Simulation summary

Crystal & Symmetry & Functional & Remark & Result \\
\hline
Fe$_{2}$CoMn & No. 160 & BLYP & doubtful; another spin order may be lower & magnetic moment 3.64 μB per formula unit \\
TiSi$_{26}$C$_{27}$ & No. 216 & r2SCANh & - & total magnetic moment per formula unit 0.00 μB \\
CaMnNH & No. 166 & r2SCAN+rVV10 & - & net magnetic moment 0.00 μB/formula unit \\
TiAl3-type VPd$_{3}$ & - & LDA & - & total magnetic moment 0.00 μB per formula unit \\
Ce$_{2}$CoNiN & No. 123 & GGA-PBEsol & another spin order may be lower & total magnetic moment 0.98 μB per formula unit \\
CuMgO₂ & P-6m2 & HSEsol & another spin order may be lower & net magnetic moment 1.0 μB per formula unit \\
In₆Al₂Pd₂Ce & C2/m & HSE & another spin order may be lower & total spin moment 1.04 μB per formula unit \\
MnAu$_{3}$Zn$_{4}$ & No. 12 & r²SCAN & - & total magnetic moment per formula unit 0.00 μB \\
orthorhombic erbium chromite & - & GGA-PBEsol & other calculations of this phase find no net moment & total magnetic moment 5.61 μB per formula unit \\
AgBS2 & R3 & HSEsol & - & magnetic moment per formula unit 0.00 μB \\
Mn$_{4}$PbO$_{8}$ & No. 12 & r²SCAN & - & total magnetic moment per formula unit 16.00 μB \\
Y$_{5}$Se$_{7}$ & No. 12 & GGA-PBEsol & - & magnetic moment per formula unit 0.00 μB \\
Cs$_{2}$U$_{3}$ReO$_{12}$ & No. 166 & r2SCAN+U & - & magnetic moment per formula unit 0.00 μB \\
Li$_{5}$Ca$_{3}$GeN$_{5}$ & No. 1 & r²SCAN & - & net magnetic moment 0.00 μB/formula unit \\
dicobalt silicide & No. 225 & SCAN & doubtful & magnetic moment per formula unit 0.00 μB \\
NiPt$_{2}$Cd & No. 123 & r²SCAN & the magnetic order is undecided & magnetic moment per formula unit 1.2 μB \\